Calculated properties

* Ca3Fe2O5Br2 (I4/mmm): r²SCAN+D3(BJ) volume of the conventional unit cell 372.6 Å³, number of formula units Z 2
* Hf3SnO8 (C2/m): GAM unit cell volume (24 atoms) 305.6 Å³
* MgHgGa2Al2S6Se2 (P1): PET-OMat-S (machine-learned potential) cell volume V 335.9 Å³, number of formula units Z 1
* Ca7B2 (Pmc21): r²SCAN unit cell volume 2411 Å³, number of formula units Z 8
* antifluorite Li2Se (Fm-3m): DFT-LDA unit cell volume (12 atoms) 200.4 Å³
* ZnNiZr2 (P4/mmm): r²SCAN cell volume V (4 atoms) 69.60 Å³, volume per atom 17.40 Å³
* Rb5Pb2Cr4O8 (Cm): r²SCAN+rVV10 cell volume V 1765 Å³, number of formula units Z 4
* AlSc6N7 (I4/mmm): GGA-PBEsol volume of the conventional unit cell (28 atoms) 302.5 Å³, volume per atom 10.81 Å³
* columbite-type Nb2MgO6: RPBE unit cell volume (Z = 4) 433.1 Å³
* CoAlO3 (C2/m): r²SCAN unit cell volume (20 atoms) 185.8 Å³
* Zn4Pb2S5Se (R3m): r²SCAN cell volume (hexagonal axes) 877.8 Å³, number of atoms in the cell 36, volume per atom 24.38 Å³
* Pa4Na3RbO12 (Im-3): r²SCAN volume of the conventional unit cell 604.0 Å³, number of formula units Z 2
* HfZn6Ba6S14 (I4/mcm): r²SCAN unit cell volume (108 atoms) 2649 Å³
* Au4YLa (P4/mmm): r²SCAN unit cell volume 134.2 Å³, number of atoms in the cell 6
* MnSbF8 (Pbam): r²SCAN+U+rVV10 unit-cell volume 255.6 Å³, number of atoms in the cell 20, volume per atom 12.78 Å³
* VMo3S8 (Pmm2): GFN1-xTB (tight binding) (remark: doubtful: it relaxed to a cell whose proportions differ from the given one's by over 8%) volume of the conventional unit cell 206.0 Å³, number of atoms in the cell 12
* In2CdTi2Zr (I4/mmm): GGA-PBEsol volume of the unit cell 460.0 Å³, number of atoms in the cell 24
* AlIrTiBe (F-43m): DFT-LDA volume of the unit cell (16 atoms) 205.0 Å³, volume per atom 12.81 Å³
* HgP4 (P21/c): r²SCAN unit cell volume (Z = 2) 217.3 Å³, volume per atom 21.73 Å³
* Zn4HgTe5 (Imm2): PET-OMAD-S+D3(BJ) (machine-learned potential) unit-cell volume 562.2 Å³, number of formula units Z 2, volume per atom 28.11 Å³
* ZnYCa (Cm): r²SCAN+SOC unit cell volume 169.5 Å³, number of atoms in the cell 6, volume per atom 28.25 Å³
* Zn2PdMg (P4/mmm): SevenNet-0 (machine-learned potential) cell volume (Z = 1) 61.57 Å³, volume per atom 15.39 Å³
* Al4InScN6 (Cm): CHGNet 0.3.0+D3(BJ) (machine-learned potential) volume of the conventional unit cell (Z = 2) 280.7 Å³
* CSe2 (Pa-3): DFT-LDA unit cell volume (Z = 4) 309.6 Å³
* Cs2KMn(CN)6 (P21/c): r²SCAN conventional cell volume 707.5 Å³, number of formula units Z 2
* Cd2MgP2 (P-3m1): SevenNet-0 (machine-learned potential) cell volume (5 atoms) 105.4 Å³
* AlPt4Ge3 (Pm): r²SCAN cell volume V 129.2 Å³, number of atoms in the cell 8
* Nb3AlO6 (P6322): r²SCANh volume of the unit cell 217.4 Å³, number of atoms in the cell 20
* SnNa2MgS4 (I-4): r²SCAN volume of the unit cell (16 atoms) 409.7 Å³, volume per atom 25.61 Å³
* Pd3Ca2Si (R-3m): r²SCAN volume of the unit cell (hexagonal axes) 327.1 Å³, number of formula units Z 3
* Ta3TeSe5 (Cm): rVV10 conventional cell volume (18 atoms) 425.8 Å³, volume per atom 23.65 Å³
* AlMg (Cmcm): MS0 (remark: doubtful: it relaxed to a cell whose proportions differ from the given one's by over 8%) volume of the conventional unit cell (Z = 4) 158.0 Å³